## ThFeC (P4_2/mmc)
r²SCAN results
formation enthalpy: -0.27 eV atom⁻¹

## Y2Mn2Te5 (P-4m2)
r2SCAN+rVV10 results
formation enthalpy: -1.15 eV atom⁻¹

## NaSr3GaSbAsTe2 (P21/c)
r2SCAN+rVV10 results
formation enthalpy: -1.32 eV atom⁻¹

## Co6In2SnSb (P-6m2)
r²SCAN results
formation enthalpy: 0.19 eV atom⁻¹

## Na4KI5 (Immm)
HSE06 results
formation enthalpy: -1.51 eV atom⁻¹

## Nb2Pt3 (Immm)
rev-vdW-DF2 results
remark: doubtful: it includes the strain energy of another functional's geometry
formation enthalpy: -0.68 eV atom⁻¹

## LiAgTa2O6 (R3)
r²SCAN results
formation enthalpy: -2.56 eV atom⁻¹

## TiCoIrIn (F-43m)
r²SCAN results
formation enthalpy: -0.50 eV atom⁻¹